Crystal  Symmetry  System  Theory  Remark  Result  measured
inverse spinel diiron nickel tetraoxide  P4_122, #91  temperature: 300  r²SCAN+U  without scattering by spins  lattice thermal conductivity in its best direction at 300 K by the Boltzmann equation in r2SCAN+U 28.34 W/(m K); mean lattice thermal conductivity with one isotope of each element at 300 K by the Boltzmann equation in r2SCAN+U 27.22 W/(m K); lattice thermal conductivity along a at 300 K by the Boltzmann equation in r2SCAN+U 26.29 W/(m K); lattice thermal conductivity along b at 300 K by the Boltzmann equation in r2SCAN+U 26.29 W/(m K); lattice thermal conductivity along c at 300 K by the Boltzmann equation in r2SCAN+U 28.34 W/(m K)  NiFe2O4 (inverse spinel, Fd-3m): thermal conductivity = 3.8 W/(m K) (298 K, approximate value)
SrHfV2O8  P-1, #2  temperature: 300  r²SCAN+U  -  lattice thermal conductivity in its best direction at 300 K by the Boltzmann equation in r2SCAN+U 3.12 W/(m K); mean lattice thermal conductivity with one isotope of each element at 300 K by the Boltzmann equation in r2SCAN+U 2.57 W/(m K); share of the heat-carrying phonons' scattering that is by four-phonon collisions at 300 K by the Boltzmann equation in r2SCAN+U 4.1 %; free path beyond which half of the heat is carried at 300 K by the Boltzmann equation in r2SCAN+U 27.6 nm; lattice thermal conductivity along a at 300 K by the Boltzmann equation in r2SCAN+U 3.11 W/(m K); lattice thermal conductivity along b at 300 K by the Boltzmann equation in r2SCAN+U 2.59 W/(m K)  -